First-principles data

optB86b-vdW gives HgPbBr3 in C2/m, No. 12 a volume of the conventional unit cell of 686.8 Å³, a number of atoms in the cell of 20 and a volume per atom of 34.34 Å³.

MS-PBEl gives SnTe3 in P4/mmm, No. 123 a volume of the conventional unit cell (Z = 1) of 126.8 Å³.